{"compound": "Ga6Co6Zr", "space_group": "Immm", "method": "DFT (r2SCAN)", "electrons per atom (filled shells, Ga 4p)": 2.4, "band centre from the Fermi level (filled shells, Ga 4p) [eV]": -4.08}
{"compound": "K2Cd(SeO4)2·2H2O", "space_group": "P-1", "method": "DFT (r2SCAN)", "elastic constant (C44) [GPa]": 11.7, "elastic constant (C55) [GPa]": 23.4, "elastic constant (C66) [GPa]": 12.7, "elastic constant (C14) [GPa]": 4.6, "elastic constant (C15) [GPa]": 0.8, "elastic constant (C16) [GPa]": -6.3}
{"compound": "CdSb2F8", "space_group": "C2/m", "method": "r²SCAN+rVV10 shifted to the HSE06 gap", "refractive index at long wavelengths": 1.67, "electronic permittivity": 2.79, "refractive index at 589 nm": 1.70, "birefringence at long wavelengths": 0.074, "birefringence at 589 nm": 0.080, "Abbe number": 37}
{"compound": "AlBiTeCl4", "space_group": "I-4", "method": "r²SCAN+rVV10 and r²SCAN", "strongest infrared line [cm-1]": 511, "strongest infrared line's intensity [km/mol]": 480, "total infrared intensity [km/mol]": 1839, "highest polar longitudinal frequency [cm-1]": 529}
{"compound": "GaCuDy2", "space_group": "P4/mmm", "system": "-1.5% uniaxial strain along [001]", "method": "HISS", "remark": "not the ground state", "density of states within about 0.2 eV of the Fermi level [states/eV per atom]": 0.460, "spin polarisation near the Fermi level [%]": 7.33, "largest spin moment on one atom [μB]": 5.075}
{"compound": "SnNi2", "space_group": "Fd-3m", "method": "BEEF-vdW", "volume [Å³/atom]": 15}
{"compound": "InLaCuGa2", "space_group": "I-4m2", "method": "LAK", "density of states within about 0.2 eV of the Fermi level [states/eV per atom]": 0.245}
{"compound": "BaGaAlSe4", "space_group": "P4/nbm", "method": "optB88-vdW", "electron effective mass [m_e]": 0.31}